{"formula": "BaCa4Zn", "sg": "P4/mmm", "xc": "DFT (r2SCAN)", "density [g/cm³]": 2.54}
{"formula": "amorphous Zn0.46In0.35Sn0.19O1.365", "xc": "r2SCAN+rVV10", "remark": "a learned potential made the glass", "density [g/cm³]": 6.40}
{"formula": "In8P3Sb5", "sg": "#8", "case": "42% unlike-species pairs, Cm ordering", "xc": "DFT (r2SCAN)", "density [g/cm³]": 5.361, "mean distance to the nearest neighbour [Å]": 2.678, "lattice constant a [Å]": 14.77, "lattice constant b [Å]": 4.465, "lattice constant c [Å]": 15.46, "β of the conventional cell [°]": 100.2}
{"formula": "Ru4GeSi", "sg": "#123", "xc": "DFT (r2SCAN)", "density [g/cm³]": 9.284, "mean distance to the nearest neighbour [Å]": 2.427, "lattice constant a [Å]": 3.984, "lattice constant c [Å]": 5.691, "mean distance from the Ru site to its 9 nearest neighbours [Å]": 2.644}
{"formula": "Ba2LaAlO5", "sg": "#69", "xc": "r2SCAN+rVV10", "density [g/cm³]": 6.14, "energy above competing phases [meV/atom]": 15, "cohesive energy [eV/atom]": 6.27}
{"formula": "BaLaMgNbO6", "sg": "#216", "xc": "DFT (r2SCAN)", "density [g/cm³]": 6.24}
{"formula": "Au2RuO5", "sg": "#51", "xc": "DFT (r2SCAN)", "density [g/cm³]": 8.20, "energy above competing phases [meV/atom]": 40, "cohesive energy [eV/atom]": 3.92, "states at Fermi level [per eV per atom]": 0.27}
{"formula": "amorphous Sb19Se41Si12Te28", "xc": "r2SCAN+rVV10", "remark": "a learned potential made the glass", "density [g/cm³]": 4.80}
{"formula": "Pt2GaB2", "sg": "#59", "xc": "DFT (r2SCAN)", "density [g/cm³]": 12.86, "energy above competing phases [meV/atom]": 278, "cohesive energy [eV/atom]": 5.41, "states at Fermi level [per eV per atom]": 0.29}
{"formula": "amorphous Hf0.82Mg0.1La0.08O1.86", "xc": "r2SCAN+rVV10", "remark": "a learned potential made the glass", "density [g/cm³]": 8.95}
{"formula": "Zn3CdHfO6", "sg": "#160", "xc": "DFT (r2SCAN)", "density [g/cm³]": 6.663, "mean distance to the nearest neighbour [Å]": 1.948, "lattice constant a [Å]": 3.413, "lattice constant c [Å]": 43.21, "mean distance from the Zn site to its first shell of neighbours [Å]": 2.023}
{"formula": "PbCdSn2Se4", "sg": "#74", "xc": "DFT (r2SCAN)", "density [g/cm³]": 6.762, "mean distance to the nearest neighbour [Å]": 2.961, "lattice constant a [Å]": 8.451, "lattice constant b [Å]": 8.474, "lattice constant c [Å]": 11.97}
{"formula": "GaAlIn2SbAs3", "sg": "Pmm2", "xc": "DFT (r2SCAN)", "density [g/cm³]": 5.171, "mean distance to the nearest neighbour [Å]": 2.548, "lattice constant a [Å]": 4.245, "lattice constant b [Å]": 8.458, "lattice constant c [Å]": 6.018, "mean distance from the Sb site to its 4 nearest neighbours [Å]": 2.700}
{"formula": "LiMn2Pd3", "sg": "P2/m", "xc": "DFT (r2SCAN)", "density [g/cm³]": 8.38, "energy above competing phases [meV/atom]": 4, "cohesive energy [eV/atom]": 3.89, "states at Fermi level [per eV per atom]": 0.26}
{"formula": "Ti2RuSi", "sg": "#8", "xc": "DFT (r2SCAN)", "density [g/cm³]": 6.36, "energy above competing phases [meV/atom]": 57, "cohesive energy [eV/atom]": 5.88, "states at Fermi level [per eV per atom]": 0.38}
{"formula": "SnMo3SiN5", "sg": "#147", "xc": "r2SCAN+rVV10", "density [g/cm³]": 6.46, "energy above competing phases [meV/atom]": 47}